Calculated properties

Calculations on Sc₈Al₂Sn [C2/m, monoclinic] with r2SCAN meta-GGA (remark: metallic, and in good metals electrons carry most of the heat) yield a Pugh's ductility index (B/G) of 1.74, a longitudinal sound velocity vL of 5.78 km s⁻¹, a transverse elastic wave velocity vt of 3.30 km s⁻¹, a mean sound velocity vm of 3.67 km s⁻¹, a θD of 388 K and a minimum lattice thermal conductivity κ_min of 0.87 W/(m K).

With r2SCAN+U, we obtain for Ca₂MnAlO₆ [P2₁/c, monoclinic] (remark: metallic, and in good metals electrons carry most of the heat) a Pugh's ductility index (B/G) of 1.87, a longitudinal sound velocity vL of 8.78 km s⁻¹, a transverse elastic wave velocity vt of 4.90 km s⁻¹, a mean sound velocity vm of 5.46 km s⁻¹, a θD of 747 K and a minimum lattice thermal conductivity κ_min of 2.2 W/(m K).